Calculated properties

At the LDA level, Ta₂Co₂Al (space group P4/mbm) (biaxially strained by -1.5% in the (001) plane) (remark: doubtful) shows an E(ε) − E(0) of 5.723 meV/atom.
According to r²SCAN, Mg3Zn3S2Te3Se (space group Cm) (+2% uniaxial strain along [010], other dimensions held) has an E(ε) − E(0) of 2.759 meV/atom and a uniaxial stress (+ tensile, − compressive) of 1.643 GPa.
According to PET-OMAD-S+D3(BJ) (machine-learned potential), wurtzite boron phosphide (space group P6₃mc) (biaxially strained by +1% in the (101̄0) plane) has an E(ε) − E(0) of 3.005 meV/atom and an avg. in-plane stress (+ = tension) of 4.129 GPa.
At the LDA level, AlSiP (space group R3m) ((112̄0) in-plane biaxial strain of +2.25%, no out-of-plane cell relaxation) shows an E(ε) − E(0) of 13.22 meV/atom and an avg. in-plane stress (+ = tension) of 4.435 GPa.
At the PET-OMat-S (machine-learned potential) level, InGaO₃ II (uniaxial strain ∥ [112̄0]: -2.25%, transverse dimensions constant) shows an E(ε) − E(0) of 5.022 meV/atom and a uniaxial stress (+ tensile, − compressive) of -6.105 GPa.
According to rev-vdW-DF2, Mg₂Ga₂S₅ (space group P3̄m1) (biaxially strained by -1% in the (0001) plane) has an E(ε) − E(0) of 1.956 meV/atom and an avg. in-plane stress (+ = tension) of -1.455 GPa.
According to GGA-PBEsol, K2Cd2OSe2 (space group C2/m) (-1.5% biaxial strain in the (010) plane) has an E(ε) − E(0) of 1.859 meV/atom and an avg. in-plane stress (+ = tension) of -0.814 GPa.
According to r2SCAN+rVV10, ordered Hf₀.₅Zr₀.₅Se₅ (space group Amm2) ((001) in-plane biaxial strain of -3.6%, no out-of-plane cell relaxation) has an E(ε) − E(0) of 30.00 meV/atom and an avg. in-plane stress (+ = tension) of -5.509 GPa.